DFT results

Calculations on AcAlSi [P-6m2] with PBEsol with the coupling to phonons yield a Sommerfeld coefficient γ of 1.66 mJ/(mol K²).
Calculations on Sc2TlC [R3m] with PBEsol with the coupling to phonons yield a Sommerfeld coefficient γ of 8.57 mJ/(mol K²).
Calculations on Nb2CH [P3m1] with PBEsol with the coupling to phonons yield a Sommerfeld coefficient γ of 3.39 mJ/(mol K²).
Calculations on C14 Laves phase KAu2 with PBEsol with the coupling to phonons yield a Sommerfeld coefficient γ of 2.13 mJ/(mol K²).
With PBEsol with the coupling to phonons, we obtain for Ba2Cu2Se [R-3m] a Sommerfeld coefficient γ of 6.35 mJ/(mol K²).
Calculations on Ta7Ga [Im-3m] with PBEsol with the coupling to phonons yield a Sommerfeld coefficient γ of 31.71 mJ/(mol K²).
Calculations on ThRh2Ge2 [I4/mmm] with PBEsol with the coupling to phonons yield a Sommerfeld coefficient γ of 10.82 mJ/(mol K²).
With PBEsol with the coupling to phonons, we obtain for L10 PtCd a Sommerfeld coefficient γ of 1.49 mJ/(mol K²).
Calculations on Pd2AgAu [I4/mmm] with PBEsol with the coupling to phonons yield a Sommerfeld coefficient γ of 5.15 mJ/(mol K²).
With PBEsol with the coupling to phonons, we obtain for Li3Pb [Fm-3m] a Sommerfeld coefficient γ of 4.42 mJ/(mol K²).
With PBEsol with the coupling to phonons, we obtain for SrCu [P6_3/mmc] a Sommerfeld coefficient γ of 2.76 mJ/(mol K²).
Calculations on MgRh6P4 [P-6m2] with PBEsol with the coupling to phonons yield a Sommerfeld coefficient γ of 14.44 mJ/(mol K²).
Calculations on SbPo [Fm-3m] with PBEsol with the coupling to phonons yield a Sommerfeld coefficient γ of 4.66 mJ/(mol K²).
With PBEsol with the coupling to phonons, we obtain for SrIn2Ga2 [I4/mmm] a Sommerfeld coefficient γ of 3.75 mJ/(mol K²).
With PBEsol with the coupling to phonons, we obtain for La2TeI2 [R-3m] a Sommerfeld coefficient γ of 9.05 mJ/(mol K²).
With PBEsol with the coupling to phonons, we obtain for CaAg2Tl [Pmma] a Sommerfeld coefficient γ of 4.91 mJ/(mol K²).
Calculations on SrAuGe3 [I4mm] with PBEsol with the coupling to phonons yield a Sommerfeld coefficient γ of 4.55 mJ/(mol K²).
Calculations on Na2PtH3 [Immm] with PBEsol with the coupling to phonons yield a Sommerfeld coefficient γ of 1.80 mJ/(mol K²).
With PBEsol with the coupling to phonons, we obtain for LiPdBeAl [F-43m] a Sommerfeld coefficient γ of 4.03 mJ/(mol K²).
Calculations on LuAu3 [I4/mmm] with PBEsol with the coupling to phonons yield a Sommerfeld coefficient γ of 4.87 mJ/(mol K²).
Calculations on LiPbSn2 [P4/mmm] with PBEsol with the coupling to phonons yield a Sommerfeld coefficient γ of 6.58 mJ/(mol K²).
Calculations on Pd5GaBi [P4/mmm] with PBEsol with the coupling to phonons yield a Sommerfeld coefficient γ of 4.22 mJ/(mol K²).
With PBEsol with the coupling to phonons, we obtain for AgS2 [Pa-3] a Sommerfeld coefficient γ of 5.07 mJ/(mol K²).
With PBEsol with the coupling to phonons, we obtain for ScPtZn [Cmcm] a Sommerfeld coefficient γ of 4.25 mJ/(mol K²).